r2SCAN predicts that Zn3Au in Pmmn, orthorhombic has a reflectance (450 nm) of 71 %, a reflectance (550 nm) of 65 %, a reflectance (633 nm) of 63 % and a reflectance (650 nm) of 63 %.

r²SCAN+rVV10 gives the Sc8Rb3S12(001) surface in P2/m, monoclinic a surface energy of 0.31 J/m2.